- Na$_2$Mg(SeO$_4$)$_2$·2H$_2$O (#2): r2SCAN meta-GGA square root of the per-axis mean-square displacement (MSD) of Na at 0 K 0.075 Å, square root of the per-axis mean-square displacement (MSD) of Mg at 0 K 0.054 Å, square root of the per-axis mean-square displacement (MSD) of H at 0 K 0.134 Å, square root of the per-axis mean-square displacement (MSD) of Se at 0 K 0.038 Å, square root of the per-axis mean-square displacement (MSD) of O at 0 K 0.065 Å
- Ni$_3$CdCs$_4$F$_{12}$ (#166): r²SCAN+U square root of the per-axis mean-square displacement (MSD) of Cs at 0 K 0.044 Å, square root of the per-axis mean-square displacement (MSD) of Cd at 0 K 0.037 Å, square root of the per-axis mean-square displacement (MSD) of Ni at 0 K 0.042 Å, square root of the per-axis mean-square displacement (MSD) of F at 0 K 0.066 Å
- ZrGeSb (#129): r2SCAN meta-GGA square root of the per-axis mean-square displacement (MSD) of Zr at 0 K 0.034 Å, square root of the per-axis mean-square displacement (MSD) of Ge at 0 K 0.040 Å, square root of the per-axis mean-square displacement (MSD) of Sb at 0 K 0.035 Å
- α-WB: r2SCAN meta-GGA square root of the per-axis mean-square displacement (MSD) of W at 0 K 0.025 Å, square root of the per-axis mean-square displacement (MSD) of B at 0 K 0.053 Å
- Ca2Ga2O2Se3 (P-3m1): r²SCAN+rVV10 square root of the per-axis mean-square displacement (MSD) of Ca at 0 K 0.049 Å, square root of the per-axis mean-square displacement (MSD) of Ga at 0 K 0.043 Å, square root of the per-axis mean-square displacement (MSD) of O at 0 K 0.062 Å, square root of the per-axis mean-square displacement (MSD) of Se at 0 K 0.042 Å
- Sr$_6$YCrB$_6$O$_{18}$ (#148): r²SCAN+U square root of the per-axis mean-square displacement (MSD) of Sr at 0 K 0.040 Å, square root of the per-axis mean-square displacement (MSD) of Y at 0 K 0.036 Å, square root of the per-axis mean-square displacement (MSD) of Cr at 0 K 0.037 Å, square root of the per-axis mean-square displacement (MSD) of B at 0 K 0.052 Å, square root of the per-axis mean-square displacement (MSD) of O at 0 K 0.059 Å
- calcite-type VBO$_3$ (#167): r²SCAN+U square root of the per-axis mean-square displacement (MSD) of V at 0 K 0.036 Å, square root of the per-axis mean-square displacement (MSD) of B at 0 K 0.050 Å, square root of the per-axis mean-square displacement (MSD) of O at 0 K 0.051 Å
- BiLuO$_4$ (#15): r2SCAN meta-GGA square root of the per-axis mean-square displacement (MSD) of Lu at 0 K 0.030 Å, square root of the per-axis mean-square displacement (MSD) of Bi at 0 K 0.028 Å, square root of the per-axis mean-square displacement (MSD) of O at 0 K 0.057 Å
- Pu$_2$CdMgO$_8$ (#65): r2SCAN meta-GGA square root of the per-axis mean-square displacement (MSD) of Mg at 0 K 0.053 Å, square root of the per-axis mean-square displacement (MSD) of Cd at 0 K 0.037 Å, square root of the per-axis mean-square displacement (MSD) of Pu at 0 K 0.026 Å, square root of the per-axis mean-square displacement (MSD) of O at 0 K 0.060 Å
- BaDy2MnO5 (Pnma): r²SCAN+U square root of the per-axis mean-square displacement (MSD) of Ba at 0 K 0.038 Å, square root of the per-axis mean-square displacement (MSD) of Dy at 0 K 0.029 Å, square root of the per-axis mean-square displacement (MSD) of Mn at 0 K 0.040 Å, square root of the per-axis mean-square displacement (MSD) of O at 0 K 0.059 Å
- RhLaO$_3$ (#62): r2SCAN meta-GGA square root of the per-axis mean-square displacement (MSD) of La at 0 K 0.033 Å, square root of the per-axis mean-square displacement (MSD) of Rh at 0 K 0.030 Å, square root of the per-axis mean-square displacement (MSD) of O at 0 K 0.056 Å
- Mg$_2$SiO$_4$ (#70): r2SCAN meta-GGA square root of the per-axis mean-square displacement (MSD) of Mg at 0 K 0.056 Å, square root of the per-axis mean-square displacement (MSD) of Si at 0 K 0.040 Å, square root of the per-axis mean-square displacement (MSD) of O at 0 K 0.056 Å
- CuDyPbSe$_3$ (#62): r2SCAN meta-GGA square root of the per-axis mean-square displacement (MSD) of Pb at 0 K 0.047 Å, square root of the per-axis mean-square displacement (MSD) of Dy at 0 K 0.036 Å, square root of the per-axis mean-square displacement (MSD) of Cu at 0 K 0.054 Å, square root of the per-axis mean-square displacement (MSD) of Se at 0 K 0.043 Å
- monoclinic ferroelectric Sn$_2$P$_2$S$_6$: r²SCAN+rVV10 square root of the per-axis mean-square displacement (MSD) of Sn at 0 K 0.050 Å, square root of the per-axis mean-square displacement (MSD) of P at 0 K 0.048 Å, square root of the per-axis mean-square displacement (MSD) of S at 0 K 0.058 Å
- Ti$_2$NdLiO$_6$ (#26): r2SCAN meta-GGA square root of the per-axis mean-square displacement (MSD) of Li at 0 K 0.092 Å, square root of the per-axis mean-square displacement (MSD) of Nd at 0 K 0.031 Å, square root of the per-axis mean-square displacement (MSD) of Ti at 0 K 0.038 Å, square root of the per-axis mean-square displacement (MSD) of O at 0 K 0.055 Å
- W2Te3Se (Pm): r²SCAN+rVV10 square root of the per-axis mean-square displacement (MSD) of W at 0 K 0.029 Å, square root of the per-axis mean-square displacement (MSD) of Te at 0 K 0.035 Å, square root of the per-axis mean-square displacement (MSD) of Se at 0 K 0.038 Å